Simulation summary

crystal & symmetry & system & theory & effective volume of one added oxygen atom [Å3] & change in total cell magnetisation on addition of one oxygen atom [Bohr magnetons] \\
\hline
orthorhombic CoFe$_5$ & Cmmm & O interstitial (O$_{\mathrm{i}}$) & r²SCAN & 11.4 & 1.65 \\